DFT results

Calculations on orthorhombic PrNi2SiGe in Cmcm, no. 63 with PET-OMat-S (machine-learned potential) (remark: not the ground state) yield a unit cell volume of 330.9 Å³ and a number of atoms in the cell of 20. Calculations on tetragonal lanthanum rhodium silicide LaRhSi in P4/nmm, no. 129 with PBEsol yield a unit cell volume of 122.6 Å³ and a number of atoms in the cell of 6. With PBEsol, we obtain for Hf2Zr2Pt3Au in Fmm2 a unit cell volume of 590.7 Å³ and a number of atoms in the cell of 32. Calculations on Rb4Li6Mg5H7F13 in Pmmm with r²SCAN+rVV10 yield a unit cell volume of 394.4 Å³ and a number of formula units Z of 1. Calculations on trigonal LiLuTeS in P3m1, no. 156 with r2SCAN yield a unit cell volume of 102.2 Å³ and a number of atoms in the cell of 4. With MACE-MPA-0 (machine-learned potential), we obtain for FeB-type MnB in Pnma, no. 62 a unit cell volume of 63.77 Å³, a number of atoms in the cell of 8 and a volume per atom of 7.972 Å³. With r2SCAN, we obtain for trigonal potassium palladium nickel hydride K2PdNiH6 in P-3m1, no. 164 a unit cell volume of 135.6 Å³ and a number of formula units Z of 1. Calculations on SnSi3C4 in Cm with PBEsol yield a unit cell volume of 186.1 Å³ and a number of formula units Z of 2. Calculations on trigonal Si4Ge3Sn in P3m1, no. 156 with PET-MAD-S 1.6 (machine-learned potential) yield a unit cell volume of 182.0 Å³, a number of formula units Z of 1 and a volume per atom of 22.76 Å³. Calculations on orthorhombic Ag3Zn3CdSn intermetallic in Pmm2, no. 25 with MACE-MPA-0 (machine-learned potential) yield a unit cell volume of 153.7 Å³, a number of formula units Z of 1 and a volume per atom of 19.22 Å³. With r2SCAN, we obtain for orthorhombic BaGeO3 in P212121, no. 19 a unit cell volume of 341.4 Å³, a number of atoms in the cell of 20 and a volume per atom of 17.07 Å³. With r²SCAN+rVV10, we obtain for trigonal Ti2WMoCo8 intermetallic in P3m1, no. 156 (remark: doubtful) a unit cell volume of 146.6 Å³ and a number of formula units Z of 1. With r2SCAN, we obtain for monoclinic gold uranium oxide AuUO4 in P21/c, no. 14 a unit cell volume of 173.0 Å³ and a number of formula units Z of 2. Calculations on rhombohedral rubidium indium sulfide RbInS2 in R-3m, no. 166 with PBEsol yield a unit cell volume (hexagonal axes) of 297.7 Å³ and a number of atoms in the cell of 12. Calculations on hexagonal beryllium oxide BeO in P63/m, no. 176 with Tersoff (force field) yield a unit cell volume (Z = 6) of 112.4 Å³. Calculations on orthorhombic zirconium titanium selenide Zr3TiSe8 in Pmm2, no. 25 with PBE+U+D3(BJ) (remark: doubtful: it relaxed to a cell whose proportions differ from the given one's by over 8%) yield a unit cell volume (12 atoms) of 302.9 Å³. With PBEsol, we obtain for tetragonal B3N2P in I-4m2, no. 119 a unit cell volume (12 atoms) of 91.19 Å³. Calculations on cubic ZrTiV4 intermetallic in F-43m, no. 216 with PET-OMat-S (machine-learned potential) yield a unit cell volume of 378.3 Å³ and a number of formula units Z of 4. With r2SCAN, we obtain for parawollastonite (CaSiO3) in P21/c, no. 14 a unit cell volume of 795.0 Å³ and a number of formula units Z of 12. Calculations on triclinic NbTe2I2 in P-1, no. 2 with r²SCAN+rVV10 yield a unit cell volume of 335.0 Å³ and a number of formula units Z of 2. With SevenNet-0 (machine-learned potential), we obtain for tetragonal V6WPd intermetallic in I4/mmm, no. 139 a unit cell volume of 223.9 Å³, a number of atoms in the cell of 16 and a volume per atom of 13.99 Å³. Calculations on monoclinic FeCo2 intermetallic in C2/m, no. 12 with r2SCAN yield a unit cell volume (12 atoms) of 135.1 Å³. With r²SCAN+U+rVV10, we obtain for monoclinic VO2F in Cc, no. 9 a unit cell volume (16 atoms) of 184.8 Å³. Calculations on trigonal tungsten molybdenum carbide WMoC in P3m1, no. 156 with PBEsol yield a unit cell volume (Z = 1) of 36.86 Å³ and a volume per atom of 12.29 Å³. Calculations on monoclinic Ga5P3As2 in C2, no. 5 with r2SCAN yield a unit cell volume (20 atoms) of 423.6 Å³ and a volume per atom of 21.18 Å³. Calculations on trigonal TiIrCuAl5 intermetallic in P3m1, no. 156 with r2SCAN yield a unit cell volume (8 atoms) of 122.7 Å³. Calculations on rhombohedral magnesium lanthanum oxide Mg3La2O6 in R3m, no. 160 with HSEsol yield a unit cell volume (hexagonal axes) of 492.5 Å³ and a number of atoms in the cell of 33. Calculations on rhombohedral potassium sodium fluoride KNa4F5 in R-3m, no. 166 with LDA yield a unit cell volume (hexagonal axes, 30 atoms) of 369.4 Å³. Calculations on tetragonal tin bismuth selenide SnBi2Se4 in I-4m2, no. 119 with PET-OMat-S (machine-learned potential) yield a unit cell volume (Z = 2) of 419.8 Å³. With r2SCAN, we obtain for tetragonal MnNiSn4 intermetallic in P4/mmm, no. 123 (remark: not the ground state) a unit cell volume of 128.2 Å³ and a number of formula units Z of 1. With r2SCAN, we obtain for Ni7Pd in Fm-3m a unit cell volume (32 atoms) of 358.1 Å³. Calculations on trigonal HfPtSe3Te in P3m1, no. 156 with r²SCAN+D3(BJ) yield a unit cell volume of 149.7 Å³ and a number of formula units Z of 1.